{"compound": "Dy2Ni2Sn", "space_group": "P4/mbm", "method": "r²SCAN", "remark": "4f levels left out", "energy above the ground-state hull [meV/atom]": 20, "DOS at the Fermi level [per eV per atom]": 0.55, "unenhanced Sommerfeld coefficient γ [mJ/(mol K²)]": 6.45, "theoretical density [g cm⁻³]": 9.58, "formation energy per atom including spin-orbit coupling [eV per atom]": -0.606}
{"compound": "ThRuSi3", "space_group": "I4mm", "method": "r²SCAN", "energy above the ground-state hull [meV/atom]": 0.0, "atomisation energy per atom [eV per atom]": 6.00, "DOS at the Fermi level [per eV per atom]": 0.32, "unenhanced Sommerfeld coefficient γ [mJ/(mol K²)]": 3.80, "theoretical density [g cm⁻³]": 7.83, "formation energy per atom including spin-orbit coupling [eV per atom]": -0.749}